Simulation summary

crystal; space group; theory; result
La12AlGe5; Immm; r²SCAN; "worst-axis ρ_0λ 62.4 ×10⁻¹⁶ Ω m²; degree of spin polarization of the current -16 %"
YCo4B4; P4_2/n; r²SCAN; worst-axis ρ_0λ 76.8 ×10⁻¹⁶ Ω m²
Pa3Be2Si4; C2/m; r²SCAN; worst-axis ρ_0λ 19.1 ×10⁻¹⁶ Ω m²
Pd4Pt3Ag; C2/m; r²SCAN; "worst-axis ρ_0λ 11.9 ×10⁻¹⁶ Ω m²; degree of spin polarization of the current 25 %"
NiAuSn6; R-3; r²SCAN; worst-axis ρ_0λ 15.3 ×10⁻¹⁶ Ω m²
SrFeRuAs2; I-4m2; r²SCAN; worst-axis ρ_0λ 85.7 ×10⁻¹⁶ Ω m²
Sr2IrGe; Amm2; r²SCAN; worst-axis ρ_0λ 79.4 ×10⁻¹⁶ Ω m²
MgNi6Al5; Immm; r²SCAN; worst-axis ρ_0λ 9.10 ×10⁻¹⁶ Ω m²
Na3Pu2ZrS6; C2/m; r²SCAN; "worst-axis ρ_0λ 337 ×10⁻¹⁶ Ω m²; degree of spin polarization of the current 100 %"
Y2IrPd; P4/mmm; r²SCAN; worst-axis ρ_0λ 16.6 ×10⁻¹⁶ Ω m²
Y3Mg3Ir2Al; P-62m; r²SCAN; worst-axis ρ_0λ 32.0 ×10⁻¹⁶ Ω m²
Sr2Pd2Sn; Fdd2; r²SCAN; worst-axis ρ_0λ 275 ×10⁻¹⁶ Ω m²
ScPtSi2; Pnma; r²SCAN; worst-axis ρ_0λ 45.2 ×10⁻¹⁶ Ω m²
LaTaSn; P4/nmm; r²SCAN; "worst-axis ρ_0λ 92.8 ×10⁻¹⁶ Ω m²; degree of spin polarization of the current 24 %"
Y4MgAgAl2; R-3m; r²SCAN; worst-axis ρ_0λ 22.9 ×10⁻¹⁶ Ω m²
BiNiSe; P3m1; r2SCAN+rVV10; worst-axis ρ_0λ 25.2 ×10⁻¹⁶ Ω m²
Hf2RhGa2; P4/mbm; r²SCAN; worst-axis ρ_0λ 25.7 ×10⁻¹⁶ Ω m²
Pd3Pt3Sn2; Pmmm; r²SCAN; worst-axis ρ_0λ 57.3 ×10⁻¹⁶ Ω m²
La3Au; Pnma; r²SCAN; "worst-axis ρ_0λ 40.1 ×10⁻¹⁶ Ω m²; degree of spin polarization of the current 15 %"
Y6SbSe5; C2/m; r2SCAN+rVV10; worst-axis ρ_0λ 20.8 ×10⁻¹⁶ Ω m²
La4PdN; C2/c; r²SCAN; worst-axis ρ_0λ 31.8 ×10⁻¹⁶ Ω m²
Rh4PdPt8; C2/m; r²SCAN; "worst-axis ρ_0λ 7.98 ×10⁻¹⁶ Ω m²; degree of spin polarization of the current 0.0 %"
Sr6AgAu5; Cmmm; r²SCAN; worst-axis ρ_0λ 12.6 ×10⁻¹⁶ Ω m²
LaMgNiGe2; P4/nmm; r²SCAN; worst-axis ρ_0λ 73.6 ×10⁻¹⁶ Ω m²
Ho3Pt; Pnma; r²SCAN; "worst-axis ρ_0λ 34.8 ×10⁻¹⁶ Ω m²; degree of spin polarization of the current 0.0 %"
Mg5Ga; Amm2; r²SCAN; worst-axis ρ_0λ 13.3 ×10⁻¹⁶ Ω m²
CaGaIrO6; P-31c; r²SCAN; worst-axis ρ_0λ 172 ×10⁻¹⁶ Ω m²
Li4CdAl3; P-4m2; r²SCAN; worst-axis ρ_0λ 20.1 ×10⁻¹⁶ Ω m²
Au10Zn2Bi; Fmmm; r²SCAN; worst-axis ρ_0λ 18.7 ×10⁻¹⁶ Ω m²
LaSn2Bi3; Pmc2_1; r2SCAN+rVV10; worst-axis ρ_0λ 129 ×10⁻¹⁶ Ω m²
ordered Ta3Ga0.5Al0.5; R-3; r²SCAN; worst-axis ρ_0λ 10.1 ×10⁻¹⁶ Ω m²
Zr4CuGe; P4/mcc; r²SCAN; worst-axis ρ_0λ 19.6 ×10⁻¹⁶ Ω m²